rev-vdW-DF2 predicts that CoAsO4 in Pnc2 has a unit-cell volume (12 atoms) of 108.3 Å³.